cubic LiMgF$_3$ [No. 221] / DFT-PBEsol / unit cell volume (5 atoms) 58.15 Å³
hexagonal LiMg$_7$ [No. 187] / DFT (LDA) / unit cell volume 168.7 Å³ / number of formula units Z 1
rhombohedral gallium phosphide [No. 166] / DFT-PBEsol / unit cell volume (hexagonal axes, 12 atoms) 241.9 Å³
CrMnRhSi [F-43m] / DFT (r2SCAN) / unit cell volume (Z = 4) 204.0 Å³
hexagonal cadmium sulfide / PET-OMat-S (machine-learned potential) / unit cell volume 104.7 Å³ / number of atoms in the cell 4 / volume per atom 26.18 Å³
orthorhombic PbMgSSe [No. 25] / DFT-PBEsol / unit cell volume (4 atoms) 99.66 Å³
orthorhombic MgIrGa [No. 24] / DFT (r2SCAN) / unit cell volume (12 atoms) 191.3 Å³ / volume per atom 15.94 Å³
rhombohedral Ni$_3$IrO$_6$ [No. 148] / r2SCAN+U / unit cell volume (hexagonal axes, Z = 3) 309.0 Å³
rhombohedral LaBi$_8$Fe$_7$(BO$_3$)$_{16}$ [No. 148] / r2SCAN+U / unit cell volume (hexagonal axes, Z = 3) 2674 Å³ / volume per atom 11.14 Å³
Pt2CoPdNi4Si4 [I4mm] / DFT (LDA) / unit cell volume 285.7 Å³ / number of formula units Z 2
Cs2CeS3 [Cmcm] / r2SCAN+rVV10 / unit cell volume (Z = 4) 882.5 Å³ / volume per atom 36.77 Å³
Sn5S2Se3 [I4/mmm] / DFT (r2SCAN) / unit cell volume (20 atoms) 522.6 Å³
trigonal Cu2AuTe6 [P-31m] / DFT (LDA) / unit cell volume (9 atoms) 207.1 Å³ / volume per atom 23.02 Å³
scheelite-type sodium periodate / DFT (LDA) / unit cell volume 307.7 Å³ / number of formula units Z 4 / volume per atom 12.82 Å³
orthorhombic WMoRhRu [No. 47] / DFT-PBEsol / unit cell volume (4 atoms) 57.56 Å³
orthorhombic Mn$_5$Pt [No. 65] / PET-OMat-S (machine-learned potential) / unit cell volume (Z = 2) 154.2 Å³
trigonal CdHgZn$_2$S$_4$ [No. 156] / DFT (r2SCAN) / unit cell volume (8 atoms) 180.2 Å³
tetragonal KLiMgSe$_2$ [No. 119] / DFT-PBEsol / unit cell volume 245.3 Å³ / number of formula units Z 2 / volume per atom 24.53 Å³
orthorhombic Mn$_2$CoAl$_2$B$_2$ [No. 65] / DFT-PBEsol / unit cell volume 133.6 Å³ / number of atoms in the cell 14 / volume per atom 9.545 Å³
RuN2 [Pnnm] / DFT-PBEsol / unit cell volume (Z = 2) 52.73 Å³ / volume per atom 8.789 Å³
Re2RuZn2P3 [P21/m] / r2SCAN+rVV10 / unit cell volume (16 atoms) 235.7 Å³ / volume per atom 14.73 Å³
monoclinic K$_2$Ag$_2$Ca$_3$Br$_{10}$ [No. 12] / r2SCAN+rVV10 / unit cell volume (34 atoms) 1006 Å³
MoSe3 [Amm2] / r2SCAN+D4 / unit cell volume (Z = 4) 421.1 Å³
Sr3BaS4 [Pm-3m] / r2SCAN+D4+SOC / unit cell volume (8 atoms) 230.9 Å³
monoclinic CuAgIn [No. 9] / HISS / unit cell volume (12 atoms) 209.7 Å³
cubic VRu$_3$ [No. 221] / hybrid DFT (HSE06) / unit cell volume 52.73 Å³ / number of formula units Z 1 / volume per atom 13.18 Å³
tetragonal Mg$_5$Hf$_3$ [No. 123] / DFT (r2SCAN) / unit cell volume (8 atoms) 179.2 Å³
Zr2Ni2In [Cmmm] / r2SCAN+rVV10 / unit cell volume (10 atoms) 174.4 Å³
orthorhombic V$_2$Nb$_2$CN$_3$ [No. 25] / PET-OMat-S (machine-learned potential) / unit cell volume 80.46 Å³ / number of formula units Z 1
CaCu6O8 [Fm-3m] / DFT (r2SCAN) / unit cell volume (Z = 4) 767.4 Å³
tetragonal Rb$_2$K$_2$I [No. 129] / r2SCAN+rVV10 / unit cell volume (10 atoms) 681.3 Å³
CuGaP [F-43m] / r2SCAN+rVV10 / unit cell volume (12 atoms) 192.6 Å³